First-principles data

tetragonal Ba₅Nd₈Mn₄O₂₁ [I4/m] by r2SCAN+U => net moment without 4f moments 0.00 μB per formula unit
orthorhombic Sm₆Co₂In [Immm] by r2SCAN meta-GGA => net moment without 4f moments 0.00 μB per formula unit
hexagonal Dy₃Mn₃Ga₂Si [P-62m] by r2SCAN meta-GGA => net moment without 4f moments 0.00 μB per formula unit